Computed values

hexagonal TaS2(0001) on a cubic SrTe(100) substrate | r2SCAN+rVV10 | shortest interatomic distance across the interface 3.14 Å | interface dipole (ID) 1.50 eV
P-6m2 WC(10-10) on C2/c LiTa3O8(110) | r2SCAN+rVV10 | shortest interatomic distance across the interface 1.39 Å | interface dipole (ID) 0.20 eV
P63/mmc C(0001) on Cc Cu2SiS3(010) | r2SCAN+rVV10 | shortest interatomic distance across the interface 3.23 Å | interface dipole (ID) -0.355 eV
cubic Al(100) on a hexagonal SrCuAs(10-10) substrate | r2SCAN+rVV10 | shortest interatomic distance across the interface 2.34 Å | interface dipole (ID) 0.76 eV
Im-3m Cr(100) on 6H SiC(10-10) | r2SCAN+rVV10 | shortest interatomic distance across the interface 2.06 Å
cubic SrMg(110) on a cubic Y2O3(110) substrate | r2SCAN+rVV10 | shortest interatomic distance across the interface 1.99 Å | interface dipole (ID) 1.62 eV
cubic Nb(110) on a tetragonal LuVO4(110) substrate | r2SCAN+rVV10 | shortest interatomic distance across the interface 2.02 Å | interface dipole (ID) -0.28 eV
tetragonal YSi2(001) on a cubic PbS(100) substrate | r2SCAN+rVV10 | shortest interatomic distance across the interface 2.52 Å
P42/mnm CrO2(110) on R-3m B6As(10-11) | r2SCAN+rVV10 | shortest interatomic distance across the interface 1.41 Å | interface dipole (ID) 0.372 eV
orthorhombic ZnSb(010) on a monoclinic BiS2(10-1) substrate | r2SCAN+rVV10 | shortest interatomic distance across the interface 2.23 Å
cubic TiC(100) on a cubic CdSe(100) substrate | r2SCAN+rVV10 | shortest interatomic distance across the interface 2.33 Å | interface dipole (ID) -0.401 eV
trigonal SiO2(10-10) on a rhombohedral KSmS2(10-14) substrate | r2SCAN+rVV10 | shortest interatomic distance across the interface 2.13 Å
Pm-3m HoRh(111) on Fddd RuAl2(001) | r2SCAN+rVV10 | shortest interatomic distance across the interface 2.44 Å | interface dipole (ID) -0.76 eV
cubic Ag(111) on an orthorhombic CaH2(100) substrate | r2SCAN+rVV10 | shortest interatomic distance across the interface 1.84 Å | interface dipole (ID) 1.35 eV
P6/mmm AlB2(0001) on P63mc AlN(10-10) | r2SCAN+rVV10 | shortest interatomic distance across the interface 1.90 Å | interface dipole (ID) 0.351 eV
TiSi2(010) (Cmcm) on a cubic RbF(100) substrate | r2SCAN+rVV10 | shortest interatomic distance across the interface 1.75 Å | interface dipole (ID) 2.57 eV
cubic Au(111) on a hexagonal SrAs(10-10) substrate | r2SCAN+rVV10 | shortest interatomic distance across the interface 2.55 Å | interface dipole (ID) 2.50 eV
Fddd TiGe2(010) on Pnma SrCaSi(100) | r2SCAN+rVV10 | shortest interatomic distance across the interface 2.44 Å | interface dipole (ID) 2.94 eV
tetragonal Mo2N(001) on a cubic CoO(100) substrate | r2SCAN+rVV10 | shortest interatomic distance across the interface 2.09 Å | interface dipole (ID) 0.55 eV
P63/mmc Be(0001) on Fd-3m MgAl2O4(111), fit 2 | r2SCAN+rVV10 | shortest interatomic distance across the interface 1.58 Å | interface dipole (ID) 3.64 eV
tetragonal Ta2Se(001) on a trigonal SnSe2(0001) substrate | r2SCAN+rVV10 | shortest interatomic distance across the interface 3.45 Å | interface dipole (ID) -1.65 eV
P-6m2 WC(11-20) on Fm-3m CaO(100) | r2SCAN+rVV10 | shortest interatomic distance across the interface 2.04 Å | interface dipole (ID) 3.10 eV
cubic Co2MnGe(100) on a tetragonal InGaP2(001) [zincblende (100)] substrate, fit 3 | r2SCAN+rVV10 | shortest interatomic distance across the interface 2.19 Å | interface dipole (ID) -0.265 eV
P4/mmm TiAl(101) on F-43m BAs(111)A, fit 3 | r2SCAN+rVV10 | shortest interatomic distance across the interface 2.14 Å | interface dipole (ID) 0.442 eV
tetragonal CuAl2(110) on a cubic RuSe2(100) substrate | r2SCAN+rVV10 | shortest interatomic distance across the interface 2.39 Å | interface dipole (ID) -0.04 eV
P42/mnm TaO2(100) on R3m InGaZnO4(11-20) | r2SCAN+rVV10 | shortest interatomic distance across the interface 1.79 Å | interface dipole (ID) 0.535 eV
rhombohedral Sb(01-15) on an orthorhombic CaSnO3(010) substrate | r2SCAN+rVV10 | shortest interatomic distance across the interface 2.10 Å | interface dipole (ID) -0.373 eV
hexagonal C(0001) on a cubic Ar(111) substrate | r2SCAN+rVV10 | shortest interatomic distance across the interface 3.37 Å | interface dipole (ID) 0.00 eV
monoclinic Cu6Sn5(110) on a hexagonal YB2(10-11) substrate | r2SCAN+rVV10 | shortest interatomic distance across the interface 1.97 Å
tetragonal NbAs(101) on a cubic CdSe(110) substrate | r2SCAN+rVV10 | shortest interatomic distance across the interface 2.62 Å | interface dipole (ID) -0.18 eV
tetragonal NbIr(101) on a rhombohedral Sb2TeSe2(0001) substrate | r2SCAN+rVV10 | shortest interatomic distance across the interface 2.65 Å
Im-3m W(110) on Cmcm SnSe(010) | r2SCAN+rVV10 | shortest interatomic distance across the interface 2.51 Å | interface dipole (ID) 0.65 eV